With r²SCAN, we obtain for Ag5Cu2 (C2/m) a unit cell volume of 218.9 Å³, a number of formula units Z of 2 and a volume per atom of 15.64 Å³.

Calculations on AgCa2Pt3 (R-3m) with AM05 yield a unit cell volume (hexagonal axes) of 338.6 Å³ and a number of formula units Z of 3.

With HSE06, we obtain for Be2ZnSe2Te (I-4m2) a unit cell volume of 248.8 Å³ and a number of formula units Z of 2.

Calculations on Hg3Bi2P4 (F222) with r2SCAN+rVV10 yield a unit cell volume of 1881 Å³, a number of formula units Z of 8 and a volume per atom of 26.13 Å³.

With GGA-PBEsol, we obtain for GeMg2O4Sn (Cm) a unit cell volume of 204.4 Å³, a number of formula units Z of 2 and a volume per atom of 12.77 Å³.

Calculations on AsCoS (Pmn2_1) with r²SCAN yield a unit cell volume (Z = 2) of 88.14 Å³.

With r2SCAN+rVV10, we obtain for CNb6Ta (Cm) a unit cell volume of 263.5 Å³, a number of formula units Z of 2 and a volume per atom of 16.47 Å³.

With GGA-PBEsol, we obtain for C2Hf3N2V (R3m) a unit cell volume (hexagonal axes) of 265.0 Å³ and a number of atoms in the cell of 24.

Calculations on ZrRh2Cd (Fm-3m) with HSE06 yield a unit cell volume (16 atoms) of 264.5 Å³ and a volume per atom of 16.53 Å³.

With GGA-PBEsol, we obtain for AlGa2P3 (I-4m2) a unit cell volume (12 atoms) of 242.6 Å³ and a volume per atom of 20.22 Å³.

With GGA-PBEsol, we obtain for BaCu2As2 (P4/mmm) a unit cell volume of 100.4 Å³ and a number of atoms in the cell of 5.

With r²SCAN, we obtain for ordered LaSn2.5Ge0.5 (I4mm) a unit cell volume of 433.4 Å³ and a number of atoms in the cell of 16.

Calculations on CuAl3 (P4/mmm) with LAK yield a unit cell volume (4 atoms) of 59.14 Å³.

With HSE06, we obtain for FrNb3O8 (R-3c) a unit cell volume (hexagonal axes, 144 atoms) of 2801 Å³.

Calculations on CGe2Sn (R3m) with HSEsol yield a unit cell volume (hexagonal axes, 12 atoms) of 225.7 Å³.

With rev-vdW-DF2, we obtain for cinnabar-type HgSe a unit cell volume of 158.8 Å³ and a number of atoms in the cell of 6.

Calculations on 2H-AlAuO2 (P6_3/mmc) with HSE12s yield a unit cell volume (8 atoms) of 87.84 Å³ and a volume per atom of 10.98 Å³.

With GGA-PBEsol, we obtain for AgPdRhZr (Pmmm) a unit cell volume (Z = 1) of 63.53 Å³.

With r2SCAN+rVV10, we obtain for Al2Ca4Sb2Te3 (R-3m) a unit cell volume (hexagonal axes) of 994.6 Å³ and a number of atoms in the cell of 33.

Calculations on MgS2 (R-3m) with PET-MAD-S 1.6 (machine-learned potential) yield a unit cell volume (hexagonal axes, Z = 3) of 184.3 Å³.

Calculations on Au2I4KLi (I222) with r2SCAN+rVV10 yield a unit cell volume of 564.6 Å³, a number of formula units Z of 2 and a volume per atom of 35.29 Å³.

Calculations on CoFe2MnPd2 (P2/m) with PET-OMat-S (machine-learned potential) yield a unit cell volume of 81.07 Å³, a number of atoms in the cell of 6 and a volume per atom of 13.51 Å³.

Calculations on ZrOs (Pm-3m) with PET-OMAD-S (machine-learned potential) yield a unit cell volume of 34.26 Å³ and a number of formula units Z of 1.

Calculations on Co3VZn2 (P4/mmm) with HSEsol yield a unit cell volume (6 atoms) of 66.55 Å³.

With GGA-PBEsol, we obtain for AlNaSe2 (I-42d) a unit cell volume of 412.5 Å³, a number of formula units Z of 4 and a volume per atom of 25.78 Å³.

With MACE-MPA-0 (machine-learned potential), we obtain for BaHfO6SrZr (Pmmm) a unit cell volume of 148.1 Å³ and a number of formula units Z of 1.

Calculations on BMo3Ni3P2 (P-62m) with r²SCAN yield a unit cell volume (Z = 1) of 104.0 Å³.

Calculations on L10 FePd (P4/mmm) with GGA-PBE yield a unit cell volume of 27.66 Å³ and a number of formula units Z of 1.

Calculations on C15Cl8Mo4N4O3 (Amm2) with r2SCAN+rVV10 yield a unit cell volume (Z = 2) of 947.2 Å³ and a volume per atom of 13.93 Å³.

Calculations on CSTa2 (P6_3/mmc) with r²SCAN yield a unit cell volume of 109.3 Å³ and a number of formula units Z of 2.

With r²SCAN, we obtain for AgCs2CuPo2 (P-4m2) a unit cell volume (Z = 1) of 220.9 Å³ and a volume per atom of 36.82 Å³.

With GGA-PBEsol, we obtain for Co5Fe6Ni (Cmmm) a unit cell volume (Z = 2) of 263.7 Å³.